First-principles data

Task: estimate the r2SCAN+rVV10 result for Pt(110) on a LuVO4(100) substrate (remark: this method failed a lab check: work of separation).
Answer: ideal work of separation (W_sep) 1.05 J m⁻²

Task: estimate the r2SCAN+rVV10 result for diaboleite (Pb2Cu(OH)4Cl2).
Answer: Cu-site μ_spin magnitude (incl. SOC) 0.69 μ_B

Task: estimate the r²SCAN result for WFe6Al5 (Cmmm).
Answer: modulus of elasticity in shear 101 GPa, elastic modulus 237 GPa, Poisson's ratio 0.18, mass density 7.43 g/cm³, bulk modulus −V(∂P/∂V) 122 GPa and universal anisotropic index 0.73

Q: What does r2SCAN+rVV10 give for LaMgSnBi (Pmmm)?
A: The unscreened Drude plasma energy is 6.66 eV, the lowest principal unscreened plasma frequency is 5.62 eV, the lowest plasmon energy is 12.57 eV, the localized surface plasmon resonance quality factor −ε_1/ε_2 at 633 nm is 0.62, the solar absorptance of an opaque sample is 31 % and the light transmittance τ_v of a 10 nm layer is 35 %.

Task: estimate the r2SCAN0 result for GdC2 (I4/mmm) (remark: in its own antiferromagnetic order).
Answer: total magnetic moment per atom 0.00 μB/atom

Q: What does dielectric-dependent PBE0 give for the a-Hf0.7Ga0.3O1.35N0.34/4H-SiC interface (remark: a learned potential made the glass)?
A: The calculated E_g,ins is 4.590 eV.

Task: estimate the r²SCAN result for potassium hexafluoroplatinate(V) (KPtF6) (R-3).
Answer: resistivity–mean free path product along the worst axis 95.4 ×10⁻¹⁶ Ω m² and current spin polarization -100 %

Task: estimate the r2SCAN with HSE06 band edges result for Zn on V's site in Zn2VN3 (Cmc21).
Answer: (3+/2+) CTL above the VBM 0.58 eV, (3+/2+) CTL below the CBM 1.76 eV, (2+/+) CTL above the VBM 1.00 eV, (2+/+) CTL below the CBM 1.34 eV, (2-/3-) CTL above the VBM 1.96 eV and (2-/3-) CTL below the CBM 0.39 eV